First-principles data

When Nb2NiAl3 [P63/mmc] is calculated with DFT (LDA), the unit cell volume is 171.5 Å³ and the number of formula units Z is 2.

We ran DFT-r2SCAN on PdPtAu [C2/m] and found that its cell volume V is 190.3 Å³ and its number of formula units Z is 4.

When Zr₂Au [I4/mmm] is calculated with r²SCAN+rVV10, the unit cell volume (6 atoms) is 125.5 Å³.

When Ti₂Pt₂In [P4/mbm] is calculated with DFT-r2SCAN, the cell volume (10 atoms) is 171.1 Å³.

We ran r²SCAN+rVV10 on YIn3S6 [P21/m] and found that its unit-cell volume is 429.0 Å³, its number of formula units Z is 2 and its volume per atom is 21.45 Å³.

We ran DFT-r2SCAN on BaPdAu₂ [R-3m] and found that its volume of the unit cell (hexagonal axes, Z = 3) is 307.2 Å³.

When Pb₃IF₅ [P-6m2] is calculated with DFT-PBE, the unit cell volume (9 atoms) is 197.9 Å³ and the volume per atom is 21.99 Å³.

We ran DFT-r2SCAN on Hf₃TiTa₄Ge₄ [I4mm] and found that its volume of the conventional unit cell is 430.8 Å³ and its number of atoms in the cell is 24.

We ran DFT-PBE on marcasite-type OsAs₂ and found that its cell volume V is 104.3 Å³ and its number of formula units Z is 2.

When Cu2MgSiS4 [Pmn21] is calculated with r²SCAN0, the unit-cell volume is 300.0 Å³ and the number of atoms in the cell is 16.

We ran PET-OMat-S (machine-learned potential) on CaTl3 [Pm-3m] and found that its volume of the conventional unit cell (4 atoms) is 116.9 Å³.

We ran PBEsol+D3(BJ) on InGaSb₂ [Cm] and found that its cell volume is 486.9 Å³ and its number of formula units Z is 4.